DFT results

ordered Mg$_{0.25}$Hg$_{0.75}$Te in P-43m by HSE06 with spin-orbit coupling where it matters, averaged at 300 K, over all directions -> average hole effective mass (HSE06) 0.51 mₑ